Computed values

| Compound | Space group | Case | Method | S (600 K, doping 1e+18 cm⁻³) [μV/K] | S (600 K, doping 1e+19 cm⁻³) [μV/K] | S (600 K, doping 1e+20 cm⁻³) [μV/K] | S (600 K, doping 1e+21 cm⁻³) [μV/K] |
|---|---|---|---|---|---|---|---|
| beryllium zinc tin arsenide (BeZnSn$_{2}$As$_{4}$) | I$\bar{4}$ | mobile holes (h⁺) | HSE06 with spin–orbit coupling | 530 | 337 | 169 | 69 |